| formula | symmetry | functional | remark | result |
|---|---|---|---|---|
| RbSiSe3 | P-1 | r2SCAN+rVV10 | - | conventional cell volume 296.6 Å³; number of atoms in the cell 10; volume per atom 29.66 Å³ |
| PdBr4 | I4_1md | MS-B86bl | doubtful: it relaxed to a cell whose proportions differ from the given one's by over 8% | conventional cell volume (Z = 4) 602.3 Å³ |
| Zn2Sb2S5 | Pc | r2SCAN+rVV10 | - | conventional cell volume (36 atoms) 826.9 Å³ |
| Rb2LiPuCl6 | Fm-3m | r2SCAN+U | - | conventional cell volume 1158 Å³; number of atoms in the cell 40 |